{"formula": "ZnGe4AsF", "sg": "Pmma", "xc": "r2SCAN", "total spin moment per formula unit [μB]": 0.00}
{"formula": "La4Ni4O11", "sg": "C2/c", "xc": "r2SCAN+U", "net moment [μB/formula unit]": 4.00}
{"formula": "InBN2", "sg": "R-3m", "xc": "HSE06", "total magnetic moment [μB per formula unit]": 0.00}
{"formula": "WIrRh3Ni3", "sg": "P-4m2", "xc": "HSE06", "remark": "another spin order may be lower", "magnetic moment [μB per formula unit]": 4.82}